DFT results

According to r²SCAN, Mg16ZrAl12 (R3m) has a modulus of rigidity of 29.8 GPa, a Young's modulus E of 76.3 GPa, a Poisson's coefficient ν of 0.28, a mass density of 2.36 g/cm³, a hydrostatic bulk modulus of 58.2 GPa and a universal anisotropy index A^U of 0.34.
According to r²SCAN+rVV10, Sr3ZnN (Pm-3m) has a modulus of rigidity of 33.1 GPa, a Young's modulus E of 78.2 GPa, a Poisson's coefficient ν of 0.18, a mass density of 4.00 g/cm³, a hydrostatic bulk modulus of 40.6 GPa and a universal anisotropy index A^U of 0.02.
At the r²SCAN+rVV10 level, Ca₄Te₂SeS (P2/m) shows a modulus of rigidity of 32.9 GPa, a Young's modulus E of 80.6 GPa, a Poisson's coefficient ν of 0.22, a mass density of 3.91 g/cm³, a hydrostatic bulk modulus of 48.8 GPa and a universal anisotropy index A^U of 0.38.
At the r²SCAN level, kröhnkite-type Na₂Cd(SeO₄)₂·2H₂O shows a modulus of rigidity of 18.5 GPa, a Young's modulus E of 48.0 GPa, a Poisson's coefficient ν of 0.30, a mass density of 3.62 g/cm³, a hydrostatic bulk modulus of 38.8 GPa and a universal anisotropy index A^U of 0.41.